Simulation summary

r2SCAN meta-GGA gives Y3Rh4Zn (P4/mmm) a plasma frequency of 4.51 eV, a rms Fermi velocity of 6.60 ×10⁵ m/s, a resistivity times mean free path of 16.7 ×10⁻¹⁶ Ω m², a lowest plasma frequency of 4.43 eV, a highest plasma frequency of 4.68 eV and a resistivity times mean free path along best axis of 16.0 ×10⁻¹⁶ Ω m².

r2SCAN meta-GGA gives Ba2PtIn7 (No. 115) a plasma frequency of 4.21 eV, a rms Fermi velocity of 7.04 ×10⁵ m/s, a resistivity times mean free path of 21.1 ×10⁻¹⁶ Ω m², a lowest plasma frequency of 2.92 eV, a highest plasma frequency of 4.73 eV and a resistivity times mean free path along best axis of 16.9 ×10⁻¹⁶ Ω m².

r2SCAN meta-GGA predicts that CaPd4Sn12 (No. 204) has a plasma frequency of 3.19 eV, a rms Fermi velocity of 4.50 ×10⁵ m/s and a resistivity times mean free path of 24.3 ×10⁻¹⁶ Ω m².

r2SCAN meta-GGA predicts that La5Pb3P (P63/mcm) has a plasma frequency of 0.58 eV, a rms Fermi velocity of 1.87 ×10⁵ m/s, a resistivity times mean free path of 297 ×10⁻¹⁶ Ω m², a lowest plasma frequency of 0.54 eV, a highest plasma frequency of 0.65 eV and a resistivity times mean free path along best axis of 250 ×10⁻¹⁶ Ω m².

r2SCAN meta-GGA predicts that ThPd5Cu2 (No. 139) has a plasma frequency of 2.54 eV, a rms Fermi velocity of 4.24 ×10⁵ m/s, a resistivity times mean free path of 39.5 ×10⁻¹⁶ Ω m², a lowest plasma frequency of 2.41 eV, a highest plasma frequency of 2.79 eV and a resistivity times mean free path along best axis of 33.6 ×10⁻¹⁶ Ω m².

r2SCAN meta-GGA predicts that Y3ScPd4 (Pmmm) has a plasma frequency of 5.61 eV, a rms Fermi velocity of 6.57 ×10⁵ m/s, a resistivity times mean free path of 10.6 ×10⁻¹⁶ Ω m², a lowest plasma frequency of 5.10 eV, a highest plasma frequency of 6.05 eV and a resistivity times mean free path along best axis of 9.38 ×10⁻¹⁶ Ω m².

r2SCAN meta-GGA gives Y2Ga3Si2 (No. 12) a plasma frequency of 4.49 eV, a rms Fermi velocity of 7.71 ×10⁵ m/s, a resistivity times mean free path of 19.6 ×10⁻¹⁶ Ω m², a lowest plasma frequency of 4.17 eV, a highest plasma frequency of 4.73 eV and a resistivity times mean free path along best axis of 18.1 ×10⁻¹⁶ Ω m².

r2SCAN meta-GGA gives Fr3MnH6 (No. 225) a plasma frequency of 1.86 eV, a rms Fermi velocity of 3.68 ×10⁵ m/s, a resistivity times mean free path of 54.4 ×10⁻¹⁶ Ω m² and a spin polarisation of current of 99 %.